First-principles data

Cs5Ce2Cl12 in C2/m
functional: r²SCAN+U
magnetic moment: 0.1 μ_B/atom

monoclinic Cr2ScTe4 in C2/m
functional: r²SCAN+rVV10
elastic tensor component C11: 87.9 GPa
elastic tensor component C12: 33.7 GPa
elastic tensor component C13: 29.6 GPa
elastic tensor component C22: 93.2 GPa
elastic tensor component C23: 34.7 GPa
elastic tensor component C33: 98.8 GPa

Rb2NaAuF6 in I4/m
functional: r²SCAN shifted to the HSE06 gap
E_onset (direct absorption, α = 1/μm): 3.47 eV
theoretical E_onset − E_g: 0.03 eV
E_onset (direct absorption, α = 10/μm): 6.69 eV
direct-transition absorption coefficient α(589 nm): 0.00 per μm
η_max of an ideal 0.5 μm thick solar cell (direct transitions only): 1.1 %

orthorhombic Au2PtNb2 in Immm
functional: DFT-r2SCAN
remark: metallic, and in good metals electrons carry most of the heat
K/μ: 2.72
compressional wave velocity: 4.47 km/s
transverse wave speed c_T: 2.22 km/s
average sound speed v_avg: 2.49 km/s
T_Debye: 290 K
lower limit of lattice thermal conductivity: 0.75 W/m·K